{"formula": "Ni2CuAl5", "sg": "R-3m", "case": "slab: large", "xc": "r²SCAN", "r²SCAN adsorption energy of F [eV]": -1.63}